{"compound": "Mg4P2O", "space_group": "I4/mmm, tetragonal", "method": "LDA", "CBM effective mass [m0]": 0.31}
{"compound": "ordered In0.8Al0.2P", "space_group": "I-4m2, tetragonal", "method": "WC", "CBM effective mass [m0]": 0.09}
{"compound": "TlNO3", "space_group": "R3m, rhombohedral", "method": "r2SCAN", "remark": "doubtful: it relaxed to a cell whose proportions differ from the given one's by over 8%", "CBM effective mass [m0]": 1.60}
{"compound": "LuSe2Br2", "space_group": "P-1, triclinic", "method": "r2SCAN+rVV10", "CBM effective mass [m0]": 4.80}
{"compound": "Si2CN4", "space_group": "Aea2, orthorhombic", "method": "PBEsol", "CBM effective mass [m0]": 1.01}
{"compound": "Fr2K2OBrCl", "space_group": "I4mm, tetragonal", "method": "PBEsol", "CBM effective mass [m0]": 0.32}
{"compound": "Na4Ho3YSe8", "space_group": "R-3m, rhombohedral", "method": "r2SCAN+rVV10", "CBM effective mass [m0]": 0.52}
{"compound": "WBr2Cl2", "space_group": "C2/m, monoclinic", "method": "r2SCAN+U+rVV10", "CBM effective mass [m0]": 3.50}
{"compound": "BaAgSi2P3", "space_group": "P21/m, monoclinic", "method": "PBEsol", "CBM effective mass [m0]": 0.40}
{"compound": "SiAs2O7", "space_group": "P63/m, hexagonal", "method": "r2SCAN", "CBM effective mass [m0]": 0.54}
{"compound": "Ag2HgCl2F2", "space_group": "C2/m, monoclinic", "method": "r2SCAN", "CBM effective mass [m0]": 0.37}
{"compound": "Cd3In2F8", "space_group": "C2/m, monoclinic", "method": "r2SCAN+rVV10", "CBM effective mass [m0]": 0.61}
{"compound": "BeZn3SeTe2S", "space_group": "Pmm2", "method": "HSE06", "CBM effective mass [m0]": 0.20}
{"compound": "GaMo4S8", "space_group": "F-43m, cubic", "method": "r2SCAN", "CBM effective mass [m0]": 9.80}
{"compound": "Na2Zn3(SeO3)4", "space_group": "C2/c, monoclinic", "method": "r2SCAN", "CBM effective mass [m0]": 2.90}
{"compound": "Na2PuF8", "space_group": "I4/mmm", "method": "r2SCAN", "CBM effective mass [m0]": 33.00}
{"compound": "Ca3Er2UN6", "space_group": "C2/m, monoclinic", "method": "r2SCAN", "CBM effective mass [m0]": 4.20}
{"compound": "Tm6PuO12", "space_group": "R-3", "method": "r2SCAN", "CBM effective mass [m0]": 32.00}
{"compound": "Na2TlGdO4", "space_group": "Fmmm, orthorhombic", "method": "r2SCAN", "CBM effective mass [m0]": 0.38}
{"compound": "HgVSbCl6", "space_group": "P312, trigonal", "method": "r2SCAN+U+rVV10", "CBM effective mass [m0]": 6.10}
{"compound": "PbTiO3", "space_group": "P21/m, monoclinic", "method": "r2SCAN+D3(BJ)", "CBM effective mass [m0]": 0.89}
{"compound": "SrCa2Te3", "space_group": "P-3m1, trigonal", "method": "WC", "CBM effective mass [m0]": 0.34}
{"compound": "CaAlO(BO3)", "space_group": "Ccc2, orthorhombic", "method": "r2SCAN", "CBM effective mass [m0]": 0.54}
{"compound": "Y2MnSe4", "space_group": "Fd-3m", "method": "r2SCAN+rVV10", "CBM effective mass [m0]": 0.48}
{"compound": "InGaSb2O8", "space_group": "P-1, triclinic", "method": "HSE12s", "CBM effective mass [m0]": 0.28}
{"compound": "Mg6HgSe3Te4", "space_group": "R3m", "method": "HISS", "CBM effective mass [m0]": 0.18}
{"compound": "C14H14O2", "space_group": "P-1, triclinic", "method": "r2SCAN+rVV10", "CBM effective mass [m0]": 3.10}
{"compound": "Rb2MgIBr3", "space_group": "Immm", "method": "r2SCAN+rVV10", "CBM effective mass [m0]": 0.39}
{"compound": "TiSi4C5", "space_group": "R3m", "method": "PBEsol", "CBM effective mass [m0]": 0.52}
{"compound": "Ba3AsPS8", "space_group": "P3m1, trigonal", "method": "PBEsol", "CBM effective mass [m0]": 0.36}
{"compound": "PuH2Br6", "space_group": "C2/c, monoclinic", "method": "r2SCAN+rVV10", "CBM effective mass [m0]": 42.00}
{"compound": "Sc2GaAlN4", "space_group": "P4/mmm, tetragonal", "method": "r2SCAN", "CBM effective mass [m0]": 0.31}